At the r2SCAN+rVV10 level, Y4SnS2 [Cmcm] shows a K_0 of 80 GPa.